Th6Mn23-type Yb6Fe23 in Fm-3m by r2SCAN -> 5d orbital population per Yb atom (occupied states) 2.4, DOS-weighted average of E − EF over occupied Yb 5d states -2.24 eV, 4f orbital population per Yb atom (occupied states) 13.5, DOS-weighted average of E − EF over occupied Yb 4f states -0.99 eV, 3d orbital population per Fe atom (occupied states) 6.7, DOS-weighted average of E − EF over occupied Fe 3d states -2.38 eV
Ca2HfRh4As3 in P-4m2, tetragonal by r2SCAN -> dNN(Rh–As) 2.43 Å, dNN(Hf–Rh) 2.60 Å, dNN(Ca–As) 3.09 Å
Cr4Mo in R-3m, rhombohedral by PBEsol -> V/N 12.0 A^3/atom
Zr2Se0.25S0.75 in Pnnm, orthorhombic, randomly mixed alloy by r2SCAN -> mixing energy per atom (ΔE_mix) 6.8 meV per atom, interaction parameter Ω 0.109 eV per shared site, crystallographic density Dx 6.57 g/cm3, relative volume of mixing ΔV_mix/V_Vegard 0.1 %
Zr8Ni3Ge in P422, tetragonal, same cell size and shape as Zr8Si3Ge by PBEsol -> calculated VBM–CBM gap 0.00 eV
Sc5MgZn3 in P6_3/mcm, hexagonal by r2SCAN -> average imaginary part of the interband relative permittivity (800–2500 nm) 38
Ac2MgO2 in I4/mmm, tetragonal by r2SCAN -> formation enthalpy -2.41 eV atom⁻¹
Ba4ZnCd in Cmmm, orthorhombic, (001) in-plane biaxial strain of -1.5% by PBEsol -> softest optical mode frequency at q = 0 (negative if unstable) 39.12 1/cm
NiPt2Au in P4mm by r2SCAN -> Ni atomic magnetic moment μ(Ni) 0.98 μB
FrCuSb2S4 in C2/c, monoclinic by r2SCAN+rVV10 -> main component Vzz of the EFG tensor at Sb -25.2 ×10²¹ V/m², EFG asymmetry parameter η at the Sb site 0.57, absolute value of the nuclear quadrupole coupling constant of antimony 330 MHz, highest nuclear quadrupole resonance frequency of antimony 93.9 MHz
MgF2 (100) (P4_2/mnm)/BaHfN2 (001) (P4/nmm) junction by r2SCAN+rVV10 with HSE06 band edges -> band offset VBM(film) − VBM(substrate) -8.66 eV, band offset CBM(film) − CBM(substrate) -1.17 eV
KTiVCl6 in C2/c, monoclinic by r2SCAN+U+rVV10 -> dNN(Ti–Cl) 2.43 Å, dNN(V–Cl) 2.48 Å, dNN(K–Cl) 3.06 Å
CrB on an AlGaN2 (10-10) substrate by r2SCAN -> interface energy 3.06 J m-2
SrGe2B2O8(100) surface in Pnma, orthorhombic, terminated by O (out of 3 O) over 2 B, 2 O (out of 3 O) and 2 O, from the bulk band edges by r2SCAN -> surface IP 7.15 eV
Ge2ON2 in C2/m by r2SCAN -> G-modulus 132 GPa, Young modulus 329 GPa
Ta27Se8S4 in C2/m by r2SCAN, with faces that a learned potential relaxed and DFT didn't -> 5 nm particle formation energy from slabs optimized with a machine learning potential rather than DFT -0.321 eV atom⁻¹